Computed values

r²SCAN+rVV10 gives Y5C2Te3 (P-6m2) (species: Al, start: crystal) (remark: the crystal is unstable) an energy liberated by reaction with solid Al of 0.82 eV per Al atom.